Computed values

Crystal	Symmetry	System	Method	Remark	Result
BaSr11Al4O16F4	P422	at 300 K	DFT-r2SCAN	-	frequency below which heat is carried in 100 nm grains (50%) 103 cm-1; frequency below which heat is carried in 100 nm grains (90%) 417 cm-1
triclinic Mg₂V₂O₇	-	-1% uniaxial strain along [010]	DFT-PBEsol	doubtful	hole mass (harmonic mean over directions) 2.455 m_e
ZrVSi2O7	C2	-	r2SCAN+U	-	elastic constant (C11) 285 GPa; elastic constant (C12) 94.1 GPa; elastic constant (C13) 117 GPa; elastic constant (C22) 218 GPa; elastic constant (C23) 137 GPa; elastic constant (C33) 241 GPa
RbLiSnS₂	C2/m	-	r2SCAN+rVV10	-	hole density of states mass 3.1 m_e; effective density of valence states at 300 K 1.4e+20 per cm³; distance to the next valence band 0.55 eV
LaRh (010) [Cmcm]/La₂O₃ (0001) [P-3m1]	-	-	r2SCAN+rVV10	-	shortest distance across 2.50 Å; interface dipole 0.27 eV
Cs₂Ga₂P₂O	C2/m	-	DFT-HSE06	-	calculated band gap 2.04 eV
BaCu(CO₃)F₂	P6₃/m	-	r2SCAN+U	-	mean spins with what they induce (Cu) 1 μB
Sr2Pt6SnSi	C2/m	-	DFT-r2SCAN	-	field gradient Vzz (Si) -3.69 ×10²¹ V/m²